Crystal & Space group & Functional & Interband ε2 (0.5 eV) & Interband ε2 (0.75 eV) & Interband ε2 (1 eV) & Interband ε2 (1.25 eV) & Interband ε2 (1.5 eV) & Interband ε2 (2 eV) \\
\hline
full-Heusler Ru2CrAl & Fm-3m & r2SCAN meta-GGA & 28 & 12 & 21 & 27 & 41 & 44 \\
IrRu₂V & P1 & r2SCAN meta-GGA & 117 & 92 & 74 & 59 & 52 & 48 \\